First-principles data

IrCaN [P42/mmc] by r2SCAN => permittivity at 633 nm (ε1) -3.4, permittivity at 633 nm (ε2) 5.1
LiNiSb [F-43m] by r2SCAN => energy of formation -0.36 eV per atom
CaCu2Si [Cmcm] by r2SCAN => permittivity at 633 nm (ε1) -0.07, permittivity at 633 nm (ε2) 8.6
Ti6RuTe2 [P-62m] by r2SCAN => absorption of a small sphere in water (400 to 700 nm) 12 μm²/μm³, absorption of a small sphere in water (700 to 1350 nm) 4.2 μm²/μm³
AlAuNb2 [P4/mmm] by r2SCAN => colour CIELAB (L*) 78, colour CIELAB (a*) 3, colour CIELAB (b*) 3, colour CIELAB (C*) 4
UCaSr2P4 [P2/m] by HSE06 => calculated band gap 0.47 eV
honeycomb layered Co2Na3SbO6, T = 600 K by r²SCAN+U => lattice thermal conductivity within one 100 nm grain (a) 3.5 W/(m K), lattice thermal conductivity within one 100 nm grain (b) 3.4 W/(m K), lattice thermal conductivity within one 100 nm grain (c) 2.2 W/(m K)
scheelite-type ZrGeO4, oxygen vacancy (V_O), growth conditions giving the lowest defect formation energy by r²SCAN with HSE06 band edges (remark: further charges may be stable) => formation energy with Fermi level at valence band top (charge +2) -4.19 eV, formation energy with Fermi level at valence band top (charge +1) -0.91 eV, formation energy with Fermi level at valence band top (charge 0) 1.49 eV